Computed values

Compound & Symmetry & Theory & abs. cross section per particle volume (small sphere in water, 400–700 nm) [μm²/μm³] & abs. cross section per particle volume (small sphere in water, 700–1350 nm) [μm²/μm³] \\
\hline
ThRhP (thorium rhodium phosphide) & No. 194 & DFT (r2SCAN) & 9.3 & 5.4 \\
Mg-Rh-Al compound MgRh$_2$Al & No. 225 & DFT (r2SCAN) & 22 & 7.3 \\